(0001)-oriented hexagonal close-packed Sn surface, 21.3 Å slab | r2SCAN meta-GGA | distance between the film's outermost nuclei 18.75 Å | shortest distance between two atoms 3.219 Å